## hexagonal SrSe (strontium selenide) (space group P63/mmc, hexagonal)
DFT-r2SCAN results
third-law entropy at 298.15 K: 82.40 J/(mol K)

## trigonal Al3PAsSb (space group P3m1, trigonal)
DFT-r2SCAN results
third-law entropy at 298.15 K: 159.30 J/(mol K)

## hexagonal IrRh (space group P-6m2, hexagonal)
DFT-r2SCAN results
third-law entropy at 298.15 K: 70.66 J/(mol K)

## tetragonal CaAl2S4 (calcium thioaluminate) (space group I422, tetragonal)
DFT-r2SCAN results
third-law entropy at 298.15 K: 182.14 J/(mol K)

## rhombohedral ordered Ga0.5Al0.5Sb (space group R3m, rhombohedral)
PET-OMAD-S (machine-learned potential) results
third-law entropy at 298.15 K: 73.74 J/(mol K)

## CuPt-ordered Ga0.5Al0.5As (space group R3m, rhombohedral)
DFT-PBEsol results
third-law entropy at 298.15 K: 62.00 J/(mol K)

## trigonal ordered AlAs0.5Sb0.5 (space group P3m1, trigonal)
PET-OMAD-S (machine-learned potential) results
third-law entropy at 298.15 K: 62.60 J/(mol K)

## trigonal CaZn2As2 (space group P-3m1, trigonal)
PET-OMAD-S (machine-learned potential) results
third-law entropy at 298.15 K: 179.70 J/(mol K)

## trigonal MgCd2Se3 (space group P-3m1, trigonal)
PET-OMAD-S (machine-learned potential) results
third-law entropy at 298.15 K: 254.28 J/(mol K)

## tetragonal LaAlSi (space group I41md, tetragonal)
DFT-PBEsol results
third-law entropy at 298.15 K: 85.92 J/(mol K)

## tetragonal NbVMo2 (space group P4/mmm, tetragonal)
DFT-PBEsol results
third-law entropy at 298.15 K: 112.32 J/(mol K)

## tetragonal B2AsP (space group P-4m2, tetragonal)
PET-OMAD-S (machine-learned potential) results
third-law entropy at 298.15 K: 55.04 J/(mol K)

## rhombohedral ordered MgS0.5Se0.5 (space group R-3m, rhombohedral)
DFT-r2SCAN results
third-law entropy at 298.15 K: 57.18 J/(mol K)

## rhombohedral CaHgO2 (space group R-3m, rhombohedral)
DFT-PBEsol results
third-law entropy at 298.15 K: 109.88 J/(mol K)

## hcp strontium (Sr) (space group P63/mmc, hexagonal)
DFT (LDA) results
third-law entropy at 298.15 K: 53.66 J/(mol K)
measured: Sr (fcc, Fm-3m): standard entropy = 52.3 J/(mol K) (298 K, uncertain)

## rhombohedral AlN (aluminum nitride) (space group R3m, rhombohedral)
DFT-r2SCAN results
third-law entropy at 298.15 K: 18.962 J/(mol K)
measured: AlN (P63mc): standard entropy = 20.2 J/(mol K) (single crystal, 298 K)

## HfZrCO (space group P4/mmm)
DFT-PBEsol results
third-law entropy at 298.15 K: 88.48 J/(mol K)

## wurtzite gallium antimonide (GaSb)
PET-OMAD-S (machine-learned potential) results
third-law entropy at 298.15 K: 79.06 J/(mol K)
measured: GaSb (F-43m): standard entropy = 76.1 J/(mol K) (298 K)

## trigonal MgGeN2 (magnesium germanium nitride) (space group P3m1, trigonal)
PET-OMAD-S (machine-learned potential) results
third-law entropy at 298.15 K: 63.76 J/(mol K)

## tetragonal TiRuRhAl (space group P4mm, tetragonal)
PET-OMAD-S (machine-learned potential) results
third-law entropy at 298.15 K: 103.52 J/(mol K)